DFT results

| compound | symmetry | method | result |
|---|---|---|---|
| tetragonal BaWO$_{4}$ | - | r²SCANh | conventional cell volume 402.5 Å³; number of atoms in the cell 24 |
| Ni(BF$_{4}$)F | C2/c | r²SCAN+U | conventional cell volume 324.0 Å³; number of atoms in the cell 28 |
| Zr$_{3}$Al | Pm-3m | r²SCAN0 | conventional cell volume (4 atoms) 83.36 Å³; volume per atom 20.84 Å³ |
| delafossite CuAlO$_{2}$ | R-3m | r²SCANh | conventional cell volume (hexagonal axes) 118.1 Å³; number of atoms in the cell 12 |
| TaAgCu$_{4}$ | F-43m | SCAN+rVV10 | conventional cell volume (24 atoms) 308.2 Å³ |
| GeSe | R-3m | r²SCAN+D4 | conventional cell volume (hexagonal axes) 288.5 Å³; number of atoms in the cell 12 |
| SnPbGe$_{2}$ | Pmn2$_{1}$ | r²SCAN | conventional cell volume 242.2 Å³; number of formula units Z 2 |
| ordered TiPtSi$_{0.25}$Ge$_{0.75}$ | P-43m | PET-OMAD-S (machine-learned potential) | conventional cell volume (12 atoms) 205.2 Å³ |
| Ba3In2O5Se | P4/mmm | LDA | conventional cell volume (Z = 1) 200.3 Å³; volume per atom 18.21 Å³ |
| Zr$_{4}$Ru$_{3}$Pd | Pmmm | r²SCAN | conventional cell volume (Z = 1) 140.9 Å³ |
| Y2Hf3ZrRh6 | I4mm | PET-OMat-S (machine-learned potential) | conventional cell volume 446.2 Å³; number of formula units Z 2 |
| Ca23CuHf4O32 | Cm | r²SCAN0 | conventional cell volume (120 atoms) 1709 Å³; volume per atom 14.24 Å³ |